First-principles data

Compound, Space group, Case, Method, Result
MoTaN, P4/nmm, T/K = 300, r²SCAN, cubic forces at classical thermal displacements percent of harmonic 11; four phonon percent of heat carrying phonons scattering 8; tunnelling percent of conductivity 0.00
CoZnF6, R-3, T/K = 600, r2SCAN+U, cubic forces at classical thermal displacements percent of harmonic 25; four phonon percent of heat carrying phonons scattering 18; tunnelling percent of conductivity 17
MoPO4, Cmcm, at 300 K, r2SCAN+U, cubic forces at classical thermal displacements percent of harmonic 13; four phonon percent of heat carrying phonons scattering 5; tunnelling percent of conductivity 1
MgZn4S5, P3m1, at 600 K, r²SCAN, cubic forces at classical thermal displacements percent of harmonic 29; four phonon percent of heat carrying phonons scattering 21